DFT results

At the hybrid DFT (HSE06) level, Ti3ZrC4 [Cmmm] (on the lattice of Ti3VC4) shows a DOS within ~0.2 eV of E_F of 0.089 states/eV per atom.